Simulation summary

formula, space group, functional, highest polar LO phonon frequency [1/cm]
Cu3TaTe2S2, No. 35, r²SCAN, 413
Ca2MgMoO6, No. 12, r²SCAN, 796
BiTeSe, No. 12, r2SCAN and r2SCAN+rVV10, 190
Li5CrCl8, No. 65, r2SCAN+U and HSE06, 398
PrZnSbO, No. 129, r²SCAN, 504
Na3Y3(BO3)4, No. 186, r²SCAN, 1409
LuBiO4, No. 14, r²SCAN, 679
AgHg2AlTe4, I-42m, r2SCAN and r2SCAN+rVV10, 309
Li2TaNbO6, P4mm, r²SCAN, 938
SrCa5S6, No. 12, r²SCAN, 341
Ba2CrNbO6, No. 225, r2SCAN+U and HSE06, 706
triclinic WO3, No. 2, r²SCAN, 1047
Tl3Ga9O2S13, No. 174, r²SCAN, 630
PrB3O6, C2/c, r²SCAN, 1566
Ba2Ni(OH)6, No. 14, r2SCAN+U and HSE06, 3738
Ca2TiTaO6, C2/m, r2SCAN+U and HSE06, 782